Calculated properties

Na_Ga in monoclinic Ga2O3 (site 4i at 0.34 0 0.19) was studied in HSE06, where its (-/2-) level relative to the valence band maximum equals 1.47 eV and its (-/2-) level's depth below the conduction band minimum equals 2.74 eV. RaSiN2 in Cmce was studied in r²SCAN, where its distance to the convex hull equals 0.0 meV per atom, its energy of cohesion equals 5.19 eV atom⁻¹, its density ρ equals 7.24 g/cm^3 and its ΔH_f (incl. SOC) equals -1.264 eV atom⁻¹. The (010) surface of TiTaN in Pnma (ending in TiTaN over TiTaN) was studied in r²SCAN, where its perpendicular relaxation of the outermost titanium atoms away from the slab's central plane equals -0.15 Å, its perpendicular relaxation of the outermost tantalum atoms away from the slab's central plane equals -0.01 Å and its perpendicular relaxation of the outermost nitrogen atoms away from the slab's central plane equals 0.10 Å. Pd5Pt6Ag in Immm was studied in r²SCAN, where its spin polarization P at the Fermi energy equals -7 %. Within r2SCAN+U, SnMoP2O8 in C2/m is found to have a magnetization M of 0.00 μB/atom. Within r2SCAN+rVV10, thallium lanthanum plutonium telluride (Tl3LaPu2Te6) in C2/m is found to have an effective mass of electrons of 14.00 mₑ. Within r2SCAN with HSE06 band edges, F_S in CoSbS3 in Pnma (site 4c at 0.28 0.25 0.21, in the growth that favours it most) is found to have a defect formation energy at mid-gap of 1.08 eV. Within r2SCAN+rVV10, Y3Ag3TiSe8 in R-3m is found to have an effective mass of electrons of 1.80 mₑ. Within r²SCAN, cesium radium americium oxide (Cs2RaAm2O7) in I4/mmm is found to have a distance to the convex hull of 0.0 meV per atom, an energy of cohesion of 4.79 eV atom⁻¹, a density ρ of 8.01 g/cm^3 and a ΔH_f (incl. SOC) of -2.615 eV atom⁻¹. Within r²SCAN, iron cobalt germanide (Fe2Co5Ge) in Pbam is found to have a Fe 3d electron count per atom (filled states) of 6.7, an occupied Fe 3d band center relative to the Fermi level of -3.25 eV, a Co 3d electron count per atom (filled states) of 7.8, an occupied Co 3d band center relative to the Fermi level of -2.53 eV, a Ge 4s electron count per atom (filled states) of 1.5 and an occupied Ge 4s band center relative to the Fermi level of -10.10 eV. Within PET-MAD-S 1.6 (machine-learned potential), bismuth aluminum fluoride (BiAlF6) in R-3 (at 8 GPa) (remark: without LO-TO splitting) is found to have a highest phonon wavenumber at q = 0 (without LO–TO splitting) of 614 cm^-1. Pb3AsO4Br3 in R3m was studied in r2SCAN+rVV10, where its principal EFG component V_zz at the Br site equals -9.08 ×10²¹ V/m², its asymmetry parameter of the electric field gradient at Br equals 0.16, its magnitude of e²qQ/h at the Br site equals 67.8 MHz and its highest-frequency Br NQR line equals 34.0 MHz. Sn_Ge in Ge was studied in HSE06, where its total spin moment for q = 0 equals 0 μB. chalcopyrite AlCuTe2 was studied in r2SCAN with spin–orbit coupling, where its relaxation-time-normalized electrical conductivity of the undoped crystal parallel to the a axis at 900 K equals 0.00063 ×10¹⁸ per Ω m s and its intrinsic c-axis conductivity normalised by the relaxation time τ at 900 K equals 0.00063 ×10¹⁸ per Ω m s. Within HSE06, Sr7CaMn5Ti3O24 in Cm is found to have a largest unsigned sphere-projected magnetic moment among manganese sites of 2.58 μB. glassy Si67C8H25 (at.%, mass density 2.216 g cm⁻³) was studied in r2SCAN+rVV10 (remark: a learned potential made the glass; the alloy has partly unmixed), where its harmonic vibrational heat capacity per unit mass at 100 K equals 0.322 kJ/(kg K), its harmonic vibrational heat capacity per unit mass at 150 K equals 0.500 kJ/(kg K), its harmonic vibrational heat capacity per unit mass at 200 K equals 0.637 kJ/(kg K), its harmonic vibrational heat capacity per unit mass at 250 K equals 0.738 kJ/(kg K), its harmonic vibrational heat capacity per unit mass at 300 K equals 0.814 kJ/(kg K) and its harmonic vibrational heat capacity per unit mass at 400 K equals 0.915 kJ/(kg K).